With r2SCAN+rVV10, we obtain for amorphous Hf<sub>0.4</sub>Ta<sub>0.35</sub>La<sub>0.25</sub>O<sub>x</sub> (remark: a learned potential made the glass) a mass density (ρ) of 8.17 g/cm^3.